Simulation summary

crystal; functional; remark; Cahill-Pohl minimum thermal conductivity at room temperature [W m⁻¹ K⁻¹]; Cahill-Pohl minimum thermal conductivity at high temperature [W m⁻¹ K⁻¹]; longitudinal acoustic velocity [km s⁻¹]; v_T [km s⁻¹]
amorphous Al78Hf16Ta6 oxide; r2SCAN+rVV10; a learned potential made the glass; 1.2; 1.5; 6.45; 3.48
amorphous Sb50As19S31; r2SCAN+rVV10; "a learned potential made the glass; its conductivities tend to be high"; 0.33; 0.34; 2.65; 1.48
amorphous Ge35Sb32Te33; r2SCAN+rVV10; "a learned potential made the glass; its conductivities tend to be high"; 0.31; 0.32; 2.64; 1.47
amorphous 83SiO2-17ZrO2 (mol%); r2SCAN+rVV10; a learned potential made the glass; 0.99; 1.1; 5.57; 3.27
amorphous 84La2O3-16Al2O3 (mol%); r2SCAN+rVV10; a learned potential made the glass; 0.73; 0.78; 4.55; 2.30
amorphous C89Si11 at 3.020 g/cm³; r2SCAN+rVV10; a learned potential made the glass; 1.9; 4.3; 13.5; 8.15
amorphous Sb37Ge27Te36; r2SCAN+rVV10; "a learned potential made the glass; its conductivities tend to be high"; 0.29; 0.30; 2.57; 1.41
amorphous Si52Y37Al11 oxide; r2SCAN+rVV10; a learned potential made the glass; 1.0; 1.2; 5.70; 3.00